First-principles data

hexagonal Y3FeIn5 (space group P-62m) | DFT-r2SCAN (remark: not the ground state) | unit-cell volume: 215.4 Å³ | number of formula units Z: 1 | volume per atom: 23.93 Å³
cubic CoF3 (cobaltic fluoride) (space group Pm-3m) | DFT-PBE | unit-cell volume: 56.16 Å³ | number of formula units Z: 1